First-principles data

| crystal | symmetry | theory | result |
|---|---|---|---|
| AcOCl(001)/Sr₃Sn₂O₇(100) | - | r²SCAN+rVV10 with HSE06 band edges | valence offset (film less substrate) -1.80 eV; conduction offset (film less substrate) -0.242 eV |
| ZnRh₂Y | #123 | r²SCAN | nearest neighbours (Rh–Zn) 2.78 Å; nearest neighbours (Y–Rh) 2.78 Å |